Calculated properties

La₁₀Sn₃As₃ (P-62m, no. 189)
functional: r²SCAN
remark: metallic, and in good metals electrons carry most of the heat
B/G ratio: 1.97
longitudinal speed of sound: 3.78 km s⁻¹
shear sound velocity: 2.08 km s⁻¹
Debye sound velocity vD: 2.32 km s⁻¹
Debye temperature (ΘD): 218 K
minimum lattice thermal conductivity κ_min: 0.44 W/mK

KBa₄Bi₃O (I4/mcm, no. 140)
functional: r2SCAN+SOC
valence-band spin splitting: 0.00 meV
coefficient α of the SOC-induced valence-band spin splitting: 0.00 eV Å
conduction-electron spin splitting: 0.00 meV
conduction-band spin-splitting coefficient α: 0.00 eV Å

Cs4(O2)3 (P1)
functional: r²SCAN
spontaneous magnetization: 0.10 T
spin polarization of the density of states at the Fermi level: -100 %

Ni4PtAl5 (P4/mmm)
functional: r²SCAN
ρ: 7.637 g cm⁻³
average nearest-neighbor distance: 2.501 Å
unit-cell parameter a: 2.897 Å
length of lattice vector c: 14.63 Å
average Ni-site bond length (8 nearest neighbors): 2.487 Å

Y₃As₂ (R-3m, no. 166)
functional: PET-OMat-S (machine-learned potential)
minimum optical phonon frequency ω_min at the Γ point (imaginary modes negative): 80.04 cm⁻¹

Mg₄HgPbSe₄Te₂ (Cm, no. 8), +1.5% biaxial strain in the (010) plane
functional: SCAN+rVV10
hole effective mass (harmonic mean over directions): 0.874 m_0

BiMg₂InO₆ (R3, no. 146)
functional: r²SCAN
frequency of the most intense IR-active phonon: 452 cm⁻¹
intensity of the strongest IR band: 2167 km/mol
IR intensity summed over all modes: 6562 km/mol
wavenumber of the highest-lying longitudinal polar phonon: 647 cm⁻¹

ZrNbN (P4/nmm, no. 129)
functional: r²SCAN
E_form: -1.26 eV per atom

Sr₂Ir₄ZnSn₃ (P-4m2, no. 115), neutral Sr vacancy (V_Sr), 30-atom cell
functional: r²SCAN
average outward relaxation of the first-neighbor shell around the defect: -0.025 Å
displacement d_max of the most displaced host atom: 0.123 Å

GaAs(110)/MoN interface
functional: r2SCAN with HSE06 band edges
remark: this method failed a lab check: a barrier's change between two contacts on one III–V crystal; this method failed a lab check: a barrier's change between two nitrides or other such compounds on Si or Ge
Ec − EF at the interface: 0.62 eV
EF − Ev at the interface: 0.61 eV

amorphous La2Hf2O7, H on O's site
functional: HSE
remark: this method failed its lab check; a learned potential made the glass; the carrier often lies away from the defect
site-to-site standard deviation of the ε(+1/0) transition level relative to the valence band maximum: 0.21 eV
site-to-site standard deviation of the ε(0/-1) transition level relative to the valence band maximum: 0.32 eV
site-to-site standard deviation of the ε(+1/-1) transition level relative to the valence band maximum: 0.18 eV

SrCuIn₂Ge (I4mm, no. 107), on the lattice of SrAuIn2Ge
functional: r²SCAN
DOS near EF (about ±0.2 eV): 0.219 states/eV per atom